When CuMn3Se4 (copper manganese selenide) [P-43m] is calculated with DFT-r2SCAN, the conventional cell volume (Z = 1) is 190.2 Å³. When Cs2PuB2O7 [C2/c] is calculated with DFT-r2SCAN, the conventional cell volume (Z = 4) is 832.8 Å³. When LiCu3In2 intermetallic [P6_3/mmc] is calculated with DFT-PBE, the conventional cell volume is 226.5 Å³ and the number of formula units Z is 2. When InLaSeS [Pm] is calculated with TM, the conventional cell volume (4 atoms) is 99.60 Å³.